Computed values

| formula | symmetry | method | result |
|---|---|---|---|
| hexagonal GePd4Si | P-6m2, no. 187 | MACE-MPA-0 (machine-learned potential) | cell volume V (6 atoms) 89.22 Å³; volume per atom 14.87 Å³ |
| B2 CoFe | Pm-3m | PBE | cell volume V 23.03 Å³; number of atoms in the cell 2 |
| CsK5P2 | P3m1 | r²SCAN-L | cell volume V (8 atoms) 291.4 Å³ |
| tetragonal Pb5S3Se3Sn | P4/mmm, no. 123 | LDA | cell volume V (12 atoms) 306.6 Å³ |
| orthorhombic Ag7Sn | Immm, no. 71 | MACE-MPA-0 (machine-learned potential) | cell volume V (Z = 2) 299.0 Å³; volume per atom 18.68 Å³ |
| cubic BaCa2Mg | Fm-3m, no. 225 | HSE06 | cell volume V (Z = 4) 638.7 Å³ |
| Sr2Bi2S5 | P-3m1 | r²SCAN+rVV10 | cell volume V 239.7 Å³; number of formula units Z 1; volume per atom 26.63 Å³ |
| tetragonal Ga5RhSc | P4/mmm, no. 123 | WC | cell volume V 116.9 Å³; number of formula units Z 1 |